hcp Ar [P63/mmc], at 1 GPa / HSE06+D3 / ΔV/V_0: -19.05 %
Mg3Pd [P63/mmc], (11-20) surface, thickness t = 6.9 Å / r²SCAN / density of states within about 0.2 eV of the Fermi energy: 0.447 states/eV per atom
cubic TiN (100) on orthorhombic Ca2Ge (100) / r²SCAN+rVV10 (remark: this method failed a lab check: work of separation) / W_sep: 0.749 J m-2
Ti3MoN4 [Pm-3m] / r²SCAN / G: 167 GPa / elastic modulus: 425 GPa
CsRbCl2F8 [I-4] / r²SCAN / d_NN(Cl–F): 1.82 Å / d_NN(Rb–F): 2.82 Å / d_NN(Cs–F): 3.16 Å
Li2PaMoO6 [P-1] / r²SCAN / electron effective mass at 26° from [11−1]: 3.0 m₀ / m_e* (16° from [001]): 5.5 m₀ / conduction-band effective mass 17° off the ac-plane normal: 8.9 m₀
K4P3 [Cmcm], free holes / HSE06 + spin-orbit coupling / thermoelectric power (TEP) at 300 K with doping of 1e+18 per cubic centimetre: 0 uV/K / thermoelectric power (TEP) at 300 K with doping of 1e+19 per cubic centimetre: 0 uV/K / thermoelectric power (TEP) at 300 K with doping of 1e+20 per cubic centimetre: 0 uV/K / thermoelectric power (TEP) at 300 K with doping of 1e+21 per cubic centimetre: -2 uV/K
V3W2 [P42/mnm] / r²SCAN / magnetic moment per atom: 0.00 μ_B/atom
Hf6Al2N [Fm-3m] / PBEsol + spin-orbit coupling / free-carrier plasma frequency: 2.1 eV / rms Fermi velocity: 0.20 ×10⁶ m/s / density of states at the Fermi level for both spins: 0.83 per eV per atom / λ: 0.70 / transport EPC parameter: 0.70 / phonon energy ħω where cumulative λ_tr(ω) reaches λ_tr/2: 12 meV
1L-Sb2Te2Se/1L-HfSe2 / r²SCAN+rVV10 with HSE06 band edges (remark: this method failed a lab check: barrier for holes) / valence band offset of HfSe2 with respect to Sb2Te2Se: -0.594 eV
W2Ru5AlB2 [P4/mbm] / r²SCAN / absorption cross section per unit volume of a small sphere in water from 400 to 700 nm: 8.5 μm²/μm³ / absorption cross section per unit volume of a small sphere in water from 700 to 1350 nm: 2.5 μm²/μm³
RbZnSbTe3 [Cmcm] / r²SCAN+rVV10 / magnitude of the Zn quadrupole coupling constant: 7.05 MHz / maximum zinc nuclear quadrupole resonance (NQR) frequency: 2.05 MHz / V_zz(Sb): 3.18 ×10²¹ V/m² / asymmetry parameter of the electric field gradient at Sb: 0.07 / magnitude of the Sb quadrupole coupling constant: 41.7 MHz / maximum antimony nuclear quadrupole resonance (NQR) frequency: 12.5 MHz
Nb4Cr2C3P3 [C2/c] / r²SCAN / V_zz(Cr): -1.23 ×10²¹ V/m² / asymmetry parameter of the electric field gradient at Cr: 0.19 / magnitude of the Cr quadrupole coupling constant: 4.47 MHz / maximum chromium nuclear quadrupole resonance (NQR) frequency: 2.25 MHz
Zr4AgGa [I422], uniaxial [100] strain of -1.6% / GGA-PBEsol / lowest q = 0 optical phonon frequency ν_opt (minus sign if imaginary): 94.22 1/cm
La2O2Se [P-3m1], (01-11) surface / r²SCAN / surface ionization potential (IP): 4.67 eV
Na3GaCr2O6 [C2/m] / HSE / largest sphere-integrated Cr moment magnitude: 2.49 μ_B